Simulation summary

Q: What does r²SCAN give for a-Fe₆₆Co₁₁Mo₁₀B₁₃ (remark: a learned potential made the glass)?
A: The vibrational entropy S_vib at 300 K is 3.28 k_B per atom and the zero-point energy (ZPE) is 43.3 meV/atom.

Q: What does r2SCAN+rVV10 give for amorphous Ge23In12Se65 (remark: a learned potential made the glass)?
A: The vibrational entropy S_vib at 300 K is 4.86 k_B per atom and the zero-point energy (ZPE) is 27.3 meV/atom.

Q: What does r2SCAN+rVV10 give for melt-quenched amorphous 36.1Nb₂O₅·63.9TiO₂ (remark: a learned potential made the glass)?
A: The vibrational entropy S_vib at 300 K is 2.20 k_B per atom and the zero-point energy (ZPE) is 73.4 meV/atom.

Q: What does r2SCAN+rVV10 give for melt-quenched amorphous 62.8HfO₂·30.9SiO₂·6.4Y₂O₃ (remark: a learned potential made the glass)?
A: The vibrational entropy S_vib at 300 K is 2.24 k_B per atom and the zero-point energy (ZPE) is 77.6 meV/atom.

Q: What does r2SCAN+rVV10 give for melt-quenched amorphous As₁₉Te₃₄Se₄₇ (remark: a learned potential made the glass)?
A: The vibrational entropy S_vib at 300 K is 5.56 k_B per atom and the zero-point energy (ZPE) is 21.8 meV/atom.

Task: estimate the r2SCAN+rVV10 result for melt-quenched amorphous 84.7HfO₂·5.8Y₂O₃·9.5TiO₂ (remark: a learned potential made the glass).
Answer: vibrational entropy S_vib at 300 K 2.44 k_B per atom and zero-point energy (ZPE) 67.5 meV/atom

Q: What does r2SCAN+rVV10 give for amorphous Hf31Y29Zr26Al14 oxide (remark: a learned potential made the glass)?
A: The vibrational entropy S_vib at 300 K is 2.35 k_B per atom and the zero-point energy (ZPE) is 68.2 meV/atom.

Task: estimate the r2SCAN+rVV10 result for melt-quenched amorphous 90.1HfO₂·9.9Ta₂O₅ (remark: a learned potential made the glass).
Answer: vibrational entropy S_vib at 300 K 2.44 k_B per atom and zero-point energy (ZPE) 68.6 meV/atom

Q: What does r2SCAN+rVV10 give for melt-quenched amorphous Ge₂₅Si₇Sb₂₀Te₄₈ (remark: a learned potential made the glass)?
A: The vibrational entropy S_vib at 300 K is 5.46 k_B per atom and the zero-point energy (ZPE) is 22.4 meV/atom.

Q: What does r2SCAN+rVV10 give for melt-quenched amorphous 56.5HfO₂·34.8BaO·8.7Al₂O₃ (remark: a learned potential made the glass)?
A: The vibrational entropy S_vib at 300 K is 2.77 k_B per atom and the zero-point energy (ZPE) is 63.4 meV/atom.

Task: estimate the r2SCAN+rVV10 result for amorphous Hf68Lu32 oxynitride with 50% N (remark: a learned potential made the glass).
Answer: vibrational entropy S_vib at 300 K 2.67 k_B per atom and zero-point energy (ZPE) 64.2 meV/atom

Q: What does r2SCAN+rVV10 give for melt-quenched amorphous 95ZrO₂·5TiO₂ (remark: a learned potential made the glass)?
A: The vibrational entropy S_vib at 300 K is 2.20 k_B per atom and the zero-point energy (ZPE) is 68.9 meV/atom.

Q: What does r2SCAN+rVV10 give for melt-quenched amorphous 80ZrO₂·14.7HfO₂·5.3Ta₂O₅ (remark: a learned potential made the glass)?
A: The vibrational entropy S_vib at 300 K is 2.27 k_B per atom and the zero-point energy (ZPE) is 68.8 meV/atom.

Task: estimate the r2SCAN+rVV10 result for melt-quenched amorphous Hf₀.₈₄Mg₀.₁₆O₁.₃₁₅N₀.₃₅ (remark: a learned potential made the glass).
Answer: vibrational entropy S_vib at 300 K 2.43 k_B per atom and zero-point energy (ZPE) 67.8 meV/atom

Q: What does r2SCAN+rVV10 give for melt-quenched amorphous Si₄₀N₃₅H₂₅ (ρ = 2.564 g/cm³) (remark: a learned potential made the glass)?
A: The vibrational entropy S_vib at 300 K is 1.182 k_B per atom and the zero-point energy (ZPE) is 135 meV/atom.

Task: estimate the r2SCAN+rVV10 result for amorphous Ta62Al27Ba11 oxide (remark: a learned potential made the glass).
Answer: vibrational entropy S_vib at 300 K 2.39 k_B per atom and zero-point energy (ZPE) 74.3 meV/atom

Q: What does r2SCAN+rVV10 give for melt-quenched amorphous 67.5SiO₂·21.9Li₂O·10.6B₂O₃ (remark: a learned potential made the glass)?
A: The vibrational entropy S_vib at 300 K is 1.73 k_B per atom and the zero-point energy (ZPE) is 102 meV/atom.

Task: estimate the r2SCAN+rVV10 result for melt-quenched amorphous Ge₅₀Te₃₀Se₂₀ (remark: a learned potential made the glass).
Answer: vibrational entropy S_vib at 300 K 5.20 k_B per atom and zero-point energy (ZPE) 23.1 meV/atom

Task: estimate the r2SCAN+rVV10 result for melt-quenched amorphous Si₂₇As₂₀Te₅₃ (remark: a learned potential made the glass).
Answer: vibrational entropy S_vib at 300 K 4.83 k_B per atom and zero-point energy (ZPE) 30.7 meV/atom

Task: estimate the r²SCAN result for amorphous Ni50Al29B12Si9 (remark: a learned potential made the glass; some cells are partly ordered).
Answer: vibrational entropy S_vib at 300 K 2.96 k_B per atom and zero-point energy (ZPE) 49.4 meV/atom

Task: estimate the r2SCAN+rVV10 result for melt-quenched amorphous Si₆C₇₈H₁₆ (ρ = 2.163 g/cm³) (remark: a learned potential made the glass).
Answer: vibrational entropy S_vib at 300 K 0.738 k_B per atom and zero-point energy (ZPE) 178 meV/atom

Task: estimate the r2SCAN+rVV10 result for melt-quenched amorphous Sn₉Sb₁₆Se₇₅ (remark: a learned potential made the glass).
Answer: vibrational entropy S_vib at 300 K 5.35 k_B per atom and zero-point energy (ZPE) 23.0 meV/atom

Q: What does r2SCAN+rVV10 give for melt-quenched amorphous Ge₂₉Sb₁₈Se₅₃ (remark: a learned potential made the glass)?
A: The vibrational entropy S_vib at 300 K is 5.05 k_B per atom and the zero-point energy (ZPE) is 25.0 meV/atom.

Q: What does r2SCAN+rVV10 give for melt-quenched amorphous 42.9La₂O₃·57.1ZrO₂ (remark: a learned potential made the glass)?
A: The vibrational entropy S_vib at 300 K is 2.80 k_B per atom and the zero-point energy (ZPE) is 56.4 meV/atom.